First-principles data

a-In0.57Hf0.24Zn0.12Ga0.07O1.56
functional: r2SCAN+rVV10
remark: a learned potential made the glass
mass density: 7.428 g cm⁻³
elastic modulus: 118.128 GPa
cation coordination number (mean): 5.603
average bond length d_avg: 2.116 Å
formation energy relative to the pure elements: -2.304 eV per atom

AlF6LiRb2 (Fm-3m)
functional: DFT (r2SCAN)
ρ: 4.02 g cm⁻³
energy relative to the most stable decomposition products: 20 meV atom⁻¹
cohesive energy per atom: 4.63 eV per atom

BaO6SnTe (P312)
functional: DFT (r2SCAN)
ρ: 5.57 g cm⁻³
energy relative to the most stable decomposition products: -35 meV atom⁻¹
cohesive energy per atom: 4.68 eV per atom

CoHf2Si4Ta (Pmm2)
functional: DFT (r2SCAN)
ρ: 9.572 g cm⁻³
mean nearest-neighbour distance: 2.454 Å
a-axis length: 3.720 Å
lattice constant b: 6.848 Å
unit cell dimension c: 4.829 Å
mean distance between the cobalt site and the 6 closest atoms: 2.327 Å

TiTaB3 (Cmcm)
functional: DFT (r2SCAN)
ρ: 9.02 g cm⁻³
energy relative to the most stable decomposition products: 16 meV atom⁻¹
cohesive energy per atom: 7.25 eV per atom
density of states at the Fermi energy: 0.15 per eV per atom

Fe4SnSe3S2 (P1)
functional: r2SCAN+rVV10
ρ: 4.88 g cm⁻³
energy relative to the most stable decomposition products: 37 meV atom⁻¹
cohesive energy per atom: 4.17 eV per atom
density of states at the Fermi energy: 0.15 per eV per atom

Cr3CsO8 (P-3)
functional: r2SCAN+U
ρ: 3.53 g cm⁻³
energy relative to the most stable decomposition products: -26 meV atom⁻¹

As2Ga2Zn (Pm)
functional: r2SCAN+rVV10
ρ: 5.63 g cm⁻³
energy relative to the most stable decomposition products: 28 meV atom⁻¹
cohesive energy per atom: 3.10 eV per atom
density of states at the Fermi energy: 0.06 per eV per atom

Ag3Cs2GaTe4 (Ibam)
functional: r2SCAN+rVV10
ρ: 6.06 g cm⁻³
energy relative to the most stable decomposition products: -2 meV atom⁻¹
cohesive energy per atom: 3.06 eV per atom

a-Ge21S79
functional: r2SCAN+rVV10
remark: a learned potential made the glass
mass density: 2.438 g cm⁻³
elastic modulus: 10.398 GPa
mean coordination number: 2.420
average bond length d_avg: 2.183 Å
formation energy relative to the pure elements: -0.154 eV per atom

CFe2Ga2Y2 (C2/m)
functional: DFT (r2SCAN)
ρ: 6.21 g cm⁻³

OsAsS (P21)
functional: r2SCAN+rVV10
ρ: 10.08 g cm⁻³
energy relative to the most stable decomposition products: 12 meV atom⁻¹
cohesive energy per atom: 5.35 eV per atom
lab value: OsAsS (arsenopyrite type, P21/c): density 10.03 g/cm³ (298 K, X-ray density)

CaAuAs (P63/mmc)
functional: r2SCAN+rVV10
ρ: 7.85 g cm⁻³
cohesive energy per atom: 4.01 eV per atom
density of states at the Fermi energy: 0.029 per eV per atom

BiGaGe14 (F-43m)
functional: DFT (r2SCAN)
ρ: 5.61 g cm⁻³
energy relative to the most stable decomposition products: 52 meV atom⁻¹
cohesive energy per atom: 3.67 eV per atom
density of states at the Fermi energy: 0.04 per eV per atom

Y3Ni4As4 (Immm)
functional: DFT (r2SCAN)
ρ: 7.08 g cm⁻³
energy relative to the most stable decomposition products: 52 meV atom⁻¹
cohesive energy per atom: 4.89 eV per atom
density of states at the Fermi energy: 0.42 per eV per atom

Cs2F6Si (Fm-3m)
functional: DFT (r2SCAN)
ρ: 3.86 g cm⁻³
energy relative to the most stable decomposition products: -87 meV atom⁻¹
cohesive energy per atom: 4.69 eV per atom